DFT results

Q: What does DFT (r2SCAN) give for trigonal Tm₂O₂(CN₂) in P-3m1, #164?
A: The highest phonon frequency is 2240 cm-1, the highest longitudinal phonon frequency at gamma is 2240 cm-1, the mean phonon frequency is 460 cm-1, the Debye temperature of the mean phonon frequency is 883 K, the widest phonon gap is 718 cm-1 and the zero point energy is 85.6 meV/atom.

Task: estimate the hybrid DFT (HSE06) result for fluorine at the selenium position (F_Se) in orthorhombic Cd₂ZnSe₃ in Imm2, #44 (2b position, fractional coordinates 0, 0.5, 0.72).
Answer: transition level above valence band (+1/0) 1.69 eV and transition level below conduction band (+1/0) 0.02 eV

Q: What does r2SCAN+SOC give for trigonal CsKPbF₆ in P312, #149?
A: The valence spin splitting is 38 meV, the valence spin splitting coefficient α is 0.35 eV Å and the conduction spin splitting is 0.00 meV.

Q: What does r2SCAN+U give for monoclinic MgCoMn₃O₈ in C2/m, #12?
A: The energy of formation is -1.87 eV/atom.

Task: estimate the r2SCAN+rVV10 result for AsTe3 in R-3m.
Answer: colour CIELAB (L*) 98, colour CIELAB (a*) 0.00, colour CIELAB (b*) 1 and colour CIELAB (C*) 1

Task: estimate the DFT (PBEsol) result for tetragonal V₂Ru₃In in P4/mmm, #123.
Answer: density 10.13 g/cm³, energy above competing phases -6 meV/atom and states at Fermi level 0.92 per eV per atom

Task: estimate the rVV10 result for trigonal W₂HfMoS₈ in P3m1, #156.
Answer: energy of formation -1.00 eV/atom

Q: What does HSE06+SOC give for orthorhombic Sr₃BiAs in Pmmn, #59?
A: The undoped Seebeck coefficient (a, 600 K) is -311 μV/K, the undoped Seebeck coefficient (a, 900 K) is -177 μV/K, the undoped Seebeck coefficient (c, 600 K) is -820 μV/K and the undoped Seebeck coefficient (c, 900 K) is -679 μV/K.

Task: estimate the DFT (r2SCAN) result for triclinic BaGa₂SiS₆ in P1, #1 (temp. 300 K).
Answer: frequency below which heat is carried (50%) 34 cm-1 and frequency below which heat is carried (90%) 149 cm-1

Q: What does DFT (r2SCAN) give for LaPdZn11 in C2/m?
A: The mean Bader basin volume (La) is 21.8 Å³, the mean Bader basin volume (Pd) is 18.4 Å³ and the mean Bader basin volume (Zn) is 15.1 Å³.

Q: What does r2SCAN+rVV10 give for monoclinic SnSb₃Te₆ in Cm, #8?
A: The states at Fermi level with spin-orbit coupling is 0.32 per eV per atom.

Task: estimate the TPSS result for tetragonal InAuSb₂ in P-4m2, #115 (remark: doubtful: it includes the strain energy of another functional's geometry).
Answer: energy of formation 0.11 eV/atom

Q: What does DFT (r2SCAN) give for BaBi4Ti4O15 in Cm?
A: The energy of the cheapest swap of two unlike atoms is -0.17 eV.

Task: estimate the DFT (PBEsol) result for neutral oxygen in an interstitial position (Oᵢ) in triclinic Ca₃Au₈Sn₃ in P-1, #2 (28-atom simulation cell).
Answer: density of states within about 0.4 eV of the Fermi level 0.359 states/eV per atom

Q: What does r2SCAN with HSE06 band edges give for Cu vacancy in CuZn3InS5 in P1 (site 1a at 0 0 0, in the growth that favours it most)?
A: The formation energy with Fermi level at valence band top (charge 0) is 1.05 eV and the formation energy with Fermi level at valence band top (charge -1) is 1.19 eV.

Q: What does DFT (r2SCAN) give for monoclinic SrCuScSe₃ in P2₁/m, #11?
A: The field gradient Vzz (Sr) is 1.97 ×10²¹ V/m², the field gradient's asymmetry (Sr) is 0.04, the quadrupole coupling size (Sr) is 14.6 MHz, the highest NQR line (Sr) is 2.42 MHz, the field gradient Vzz (Cu) is 1.15 ×10²¹ V/m² and the field gradient's asymmetry (Cu) is 0.43.